Computed values

r²SCAN gives Sr3Pt2Ge2 (Immm) a wavelength (dip in reflectance) of 740 nm and a reflectance (dip in reflectance) of 49 %.
r²SCAN gives Mg6NiAu5 (Cmmm) a wavelength (dip in reflectance) of 740 nm and a reflectance (dip in reflectance) of 76 %.
r²SCAN predicts that HfAu4 (I4/m) has a wavelength (dip in reflectance) of 440 nm and a reflectance (dip in reflectance) of 50 %.
r²SCAN gives HfPdAuGa (F-43m, No. 216) a wavelength (dip in reflectance) of 390 nm and a reflectance (dip in reflectance) of 35 %.
r²SCAN predicts that Ca2Cu3Ga (P63/mmc, No. 194) has a wavelength (dip in reflectance) of 650 nm and a reflectance (dip in reflectance) of 54 %.
r²SCAN gives Nb5Ga (Cmmm, No. 65) a wavelength (dip in reflectance) of 410 nm and a reflectance (dip in reflectance) of 52 %.
r²SCAN gives Nb2RuB2 (P4/mbm) a wavelength (dip in reflectance) of 510 nm and a reflectance (dip in reflectance) of 48 %.
r²SCAN gives LaGa3Ge (Cmcm, No. 63) a wavelength (dip in reflectance) of 420 nm and a reflectance (dip in reflectance) of 61 %.
r²SCAN gives TiMn (Pm-3m) a wavelength (dip in reflectance) of 600 nm and a reflectance (dip in reflectance) of 44 %.
r²SCAN gives CaAu2 (Imma) a wavelength (dip in reflectance) of 740 nm and a reflectance (dip in reflectance) of 40 %.
r²SCAN gives LaPd5Sn (P4/mmm, No. 123) a wavelength (dip in reflectance) of 400 nm and a reflectance (dip in reflectance) of 40 %.
r²SCAN gives BaNiAs2 (Cmcm, No. 63) a wavelength (dip in reflectance) of 400 nm and a reflectance (dip in reflectance) of 35 %.
r2SCAN+rVV10 predicts that ZnInBi (F-43m) has a wavelength (dip in reflectance) of 420 nm and a reflectance (dip in reflectance) of 61 %.
r²SCAN gives Sr2Pt3CuSb4 (P-4m2, No. 115) a wavelength (dip in reflectance) of 510 nm and a reflectance (dip in reflectance) of 33 %.
r²SCAN predicts that MgZrPtGa (F-43m, No. 216) has a wavelength (dip in reflectance) of 440 nm and a reflectance (dip in reflectance) of 42 %.
r²SCAN gives BaRh2Ge2 (I4/mmm) a wavelength (dip in reflectance) of 440 nm and a reflectance (dip in reflectance) of 41 %.